Computed values

r²SCAN+rVV10 run on Cu2ZnGeTe2Se2 (C2) finished: volume of the unit cell (16 atoms) = 384.2 Å³
rigid-ion Morse (force field) run on β-Er2Si2O7 finished: volume of the unit cell = 284.9 Å³, number of atoms in the cell = 22, volume per atom = 12.95 Å³
r²SCAN run on Cd1 Ce1 Cu4 (F-43m) finished: unit cell volume = 381.8 Å³, number of atoms in the cell = 24
PBEsol run on LiHf3Re2 (P-3m1) finished: conventional cell volume = 102.3 Å³, number of atoms in the cell = 6
r²SCAN run on Cd4 Pt1 (Im-3m) finished: unit cell volume = 241.5 Å³, number of atoms in the cell = 10
SCAN run on Al1 Ga3 P3 Sb1 (Cm) finished: cell volume (16 atoms) = 355.5 Å³
r²SCAN run on Cu2 Nb1 Pd5 (I4/mmm) finished: volume of the conventional unit cell = 228.3 Å³, number of formula units Z = 2
r²SCAN+U+rVV10 run on Ni3SnO5 (Pc) finished: unit cell volume = 368.3 Å³, number of formula units Z = 4
PBEsol run on Cr1 Ru3 (Imm2) finished: cell volume V = 102.9 Å³, number of atoms in the cell = 8
r²SCAN run on NaMgZnBeScSe5 (Pm) finished: unit-cell volume (20 atoms) = 428.8 Å³
SevenNet-0 (machine-learned potential) run on Zn4Sn4AsP5Sb2 (P1) finished: volume of the unit cell (16 atoms) = 408.8 Å³
PBEsol run on Co6 Fe1 Sb1 (P4/mmm) finished: cell volume = 91.45 Å³, number of formula units Z = 1